Computed values

r2SCAN run on Pd3InSn2 [Cmcm] finished: nearest neighbours (Pd–Sn) = 2.73 Å, nearest neighbours (Pd–In) = 2.76 Å